First-principles data

[HSE06] K3Lu(PO4)2 in No. 11: calculated Eg (direct) = 7.13 eV, calculated electronic band gap Eg with SOC included = 7.06 eV
[r2SCAN] Nb4W3 in No. 8: volume = 17 Å^3/atom
[r2SCAN] TaV5 in No. 194: average interband dielectric loss factor ε″ over the 800–2500 nm band = 49
[HSE06] CoFe2Se4 in C2/m: calculated energy gap = 0.0 eV